First-principles data

r2SCAN+rVV10 predicts that KCo<sub>2</sub>ScS<sub>4</sub> (potassium cobalt scandium sulfide) [P-3m1] has a theoretical density of 3.37 g/cc, a signed distance to the hull of all other phases (positive above) of 60 meV atom⁻¹ and a cohesive energy per atom of 4.64 eV/atom.
DFT-r2SCAN gives intermetallic Lu<sub>2</sub>IrPd [I4/mmm] a theoretical density of 14.07 g/cc, a signed distance to the hull of all other phases (positive above) of 10 meV atom⁻¹, a cohesive energy per atom of 5.99 eV/atom and a total density of states (TDOS) at E<sub>F</sub> of 0.37 per eV per atom.
r2SCAN+rVV10 fit to orders, Monte Carlo predicts that CsOsCl<sub>6</sub> (cesium osmium chloride) [R-3] (transition: Néel) has a Néel temperature from energy mapping of 87 K.
PBE+D3(BJ) predicts that a free-standing 2D crystal of In<sub>3</sub>GaSe<sub>4</sub> (indium gallium selenide) [Pm] (number of layers: 1) has a cleavage energy E<sub>cl</sub> of 0.30 J/m^2.
DFT-r2SCAN predicts that Lu<sub>2</sub>AsO<sub>2</sub> [I4/mmm] (spin polarization neglected) has an enthalpy of formation of -2.89 eV/atom.
r2SCAN+rVV10 gives intermetallic Gd<sub>5</sub>CuBi<sub>3</sub> [P6<sub>3</sub>/mcm] a theoretical density of 10.03 g/cc, a signed distance to the hull of all other phases (positive above) of -7 meV atom⁻¹, a cohesive energy per atom of 4.53 eV/atom and a total density of states (TDOS) at E<sub>F</sub> of 0.36 per eV per atom.
DFT-r2SCAN predicts that sodium perrhenate [P3<sub>1</sub>21] has a theoretical density of 3.54 g/cc, a signed distance to the hull of all other phases (positive above) of 65 meV atom⁻¹ and a cohesive energy per atom of 5.25 eV/atom. Measurements on NaReO4 (I41/a) find a density of 5.39 g/cm³ (298 K).
PET-OMAD-S (machine-learned potential) predicts that rhombohedral germanium monotelluride ((0001) biaxial strain, ε = -3%) has a frequency of the lowest Γ-point optical mode (negative values denote imaginary frequencies) of 104.0 cm⁻¹.